CdSc2S4 (Imma) was studied in r²SCAN, where its unit cell volume equals 597.2 Å³ and its number of atoms in the cell equals 28.
Y3ScGa4O12 (Ia-3) was studied in r²SCAN, where its unit cell volume equals 1898 Å³, its number of formula units Z equals 8 and its volume per atom equals 11.86 Å³.